Rb₃La₂AcTe₆ (space group No. 12) / r2SCAN+rVV10 / calculated smallest valence-to-conduction band separation at the same k-point: 2.30 eV / calculated band gap with SOC: 1.76 eV
Bi4MnFe3O12 (space group P1) / r2SCAN+U shifted to the HSE06 gap / refractive index at 589 nm for light polarized at 51° to a: 2.47 / index of refraction at 17° to the b-axis for a wavelength of 589 nm: 2.57 / refractive index at 589 nm at 5° to the c axis: 2.59